Computed values

trigonal ScZrBe2Si2 in P-3m1, No. 164 by r2SCAN => unit cell volume (Z = 1) 88.56 Å³
orthorhombic Ti2N2Se in Cmc21, No. 36 by PBE => cell volume V (Z = 4) 381.9 Å³
tetragonal SiPd in I-4m2, No. 119 by MACE-MPA-0 (machine-learned potential) => cell volume V 61.96 Å³, number of atoms in the cell 4
orthorhombic BaGeO2 in Pbcm, No. 57 by r2SCAN => unit-cell volume 300.2 Å³, number of formula units Z 4
orthorhombic Sr2Pd3Bi4 in Fmmm, No. 69 by r2SCAN+rVV10 => volume of the conventional unit cell (36 atoms) 957.2 Å³
orthorhombic CaN6 in Fddd, No. 70 by WC => unit-cell volume 740.3 Å³, number of formula units Z 8, volume per atom 13.22 Å³
cubic NbInF3 in Pm-3m, No. 221 by PET-MAD-S 1.6 (machine-learned potential) => cell volume V 82.06 Å³, number of atoms in the cell 5, volume per atom 16.41 Å³
orthorhombic BaSrZrSnO6 in Pmmm, No. 47 by LDA => cell volume V 135.7 Å³, number of atoms in the cell 10
cubic Sr3TlN in Pm-3m, No. 221 by r2SCAN => cell volume V 146.6 Å³, number of atoms in the cell 5
tetragonal BaAu3Ge in I4mm, No. 107 by r2SCAN => unit-cell volume 234.6 Å³, number of formula units Z 2, volume per atom 23.46 Å³
hexagonal YScO3 in P63/mmc, No. 194 by BLYP => unit cell volume 141.6 Å³, number of atoms in the cell 10, volume per atom 14.16 Å³
trigonal GaY3N4 in P3m1, No. 156 by PET-OMAD-S (machine-learned potential) (remark: doubtful: it relaxed to a cell whose proportions differ from the given one's by over 8%) => unit cell volume (Z = 1) 126.6 Å³
zinc blende ZnSe in F-43m, No. 216 by PBEsol => unit cell volume (8 atoms) 178.4 Å³
monoclinic CaFeOSe in P21, No. 4 by PBEsol => unit cell volume (8 atoms) 144.5 Å³, volume per atom 18.06 Å³
rhombohedral Ag3PbSeI3 in R3m, No. 160 by r2SCAN => conventional cell volume (hexagonal axes, 24 atoms) 792.2 Å³, volume per atom 33.01 Å³
Eu3S4 in I-43d by vdW-DF3-opt2 => volume of the unit cell 610.4 Å³, number of formula units Z 4, volume per atom 21.80 Å³
B2 RuAl by PBEsol => cell volume V (Z = 1) 26.48 Å³
tetragonal Hf2Pt2GaBi in P-4m2, No. 115 by HSE06 => cell volume 124.6 Å³, number of atoms in the cell 6
L12 Pt3Ag in Pm-3m, No. 221 by LDA => volume of the unit cell (4 atoms) 60.11 Å³
SrCa2WN4 in Pmn21 by HSE06 => volume of the unit cell (16 atoms) 281.7 Å³
1T-PtSe2 in P-3m1, No. 164 by LDA (remark: doubtful: it relaxed to a cell whose proportions differ from the given one's by over 8%) => unit cell volume 57.89 Å³, number of formula units Z 1, volume per atom 19.30 Å³
monoclinic ordered Rb2MgI0.5Cl0.5Br3 in C2/m, No. 12 by r2SCAN => unit cell volume 982.8 Å³, number of atoms in the cell 28
orthorhombic Ga3AlBi3N in Pmm2, No. 25 by HSE06 => conventional cell volume 191.2 Å³, number of formula units Z 1
cubic PbZrO3 in Pm-3m by MACE-MPA-0 (machine-learned potential) => unit cell volume 74.46 Å³, number of atoms in the cell 5